DFT results

K₆Co₂O₅ (P4₂/mnm) / r2SCAN+rVV10 / maximum local magnetic moment: 2.23 μ_B / magnetic polarization J: 0.00 T / energy advantage of parallel spin alignment over the best alternative arrangement: -97 meV per magnetic atom